trigonal As1 Ga2 N1 (space group P3m1) by MACE-MPA-0 (machine-learned potential) → volume of the unit cell (Z = 1) 69.26 Å³
tetragonal W$_4$Rh intermetallic (space group I4/m) by DFT-HSE06 → unit cell volume 154.9 Å³, number of formula units Z 2, volume per atom 15.49 Å³
monoclinic copper silver cadmium iodide CuAg$_3$Cd$_2$I$_8$ (space group C2) by DFT-HSE06 → cell volume V (Z = 2) 1075 Å³
Cs2NaAgF6 (space group Fm-3m) by PBE+D4 → unit-cell volume (Z = 4) 726.8 Å³, volume per atom 18.17 Å³
PdCuP2 (space group P-3m1) by DFT-r2SCAN → cell volume V (4 atoms) 59.54 Å³
rhombohedral barium niobium arsenide BaNbAs$_2$ (space group R-3m) by PET-OMAD-S (machine-learned potential) → conventional cell volume (hexagonal axes) 286.2 Å³, number of atoms in the cell 12, volume per atom 23.85 Å³
trigonal Cl1 N2 Y1 Zr1 (space group P3m1) by DFT-PBE → unit cell volume 89.10 Å³, number of atoms in the cell 5
GdAg14Cd6InSn6Te14Se14 (space group P1) by r2SCAN+rVV10 → volume of the unit cell (56 atoms) 1683 Å³
orthorhombic C4 Hf2 N1 Nb1 Ti2 (space group Imm2) by SevenNet-0 (machine-learned potential) → unit cell volume 226.0 Å³, number of atoms in the cell 20, volume per atom 11.30 Å³
Zr3Ti3In2C2 (space group P-4m2) by DFT-PBE → unit cell volume 172.5 Å³, number of atoms in the cell 10, volume per atom 17.25 Å³
Cd2TeSe (space group P-4m2) by PET-MAD-S 1.6+D3(BJ) (machine-learned potential) → unit cell volume (4 atoms) 125.7 Å³
orthorhombic Al1 Co2 Rh2 Ti2 Zn1 (space group Pmmm) by DFT-PBEsol → cell volume V (8 atoms) 102.7 Å³
orthorhombic potassium lutetium zinc selenide KLuZnSe$_3$ (space group Cmcm) by DFT-HSE06 → volume of the conventional unit cell (Z = 4) 656.2 Å³
trigonal Ge1 Se6 Sn2 (space group P-31m) by PET-OMAD-S+D3(BJ) (machine-learned potential) → unit cell volume 202.1 Å³, number of formula units Z 1, volume per atom 22.46 Å³
Ba3Er2P4S16 (space group Pbcn) by DFT-PBEsol → unit cell volume (Z = 4) 2394 Å³, volume per atom 23.94 Å³
cubic tantalum ruthenium nitride Ta$_4$Ru$_2$N (space group Fd-3m) by DFT-r2SCAN → volume of the conventional unit cell 1664 Å³, number of atoms in the cell 112
orthorhombic niobium vanadium silicide NbV$_2$Si$_6$ (space group C222) by N12 → conventional cell volume 238.2 Å³, number of formula units Z 2
hexagonal Xe (xenon) (space group P6$_3$/mmc) by DFT (LDA) → conventional cell volume (2 atoms) 100.0 Å³, volume per atom 50.00 Å³
tetragonal Be8 Cd7 P32 Sn16 Sr1 (space group P-4) by r2SCANh → unit-cell volume (64 atoms) 1454 Å³
Y5PdAl4 (space group P4/mmm) by PET-MAD-S 1.6 (machine-learned potential) → conventional cell volume 229.9 Å³, number of formula units Z 1, volume per atom 22.99 Å³
rhombohedral Re1 S3 Se1 Ti1 (space group R3m) by DFT (LDA) → unit cell volume (hexagonal axes, Z = 3) 313.3 Å³
Mg2Sn2AsP3 (space group C2) by r2SCAN+rVV10 → volume of the conventional unit cell 406.4 Å³, number of atoms in the cell 16
monoclinic Sb$_2$Se$_3$ (antimony selenide) (space group C2/m) by PET-OMat-S+D3(BJ) (machine-learned potential) → cell volume 534.8 Å³, number of formula units Z 4, volume per atom 26.74 Å³
cubic C3 Ge1 Si4 (space group P-43m) by DFT-PBEsol → unit cell volume (Z = 1) 100.8 Å³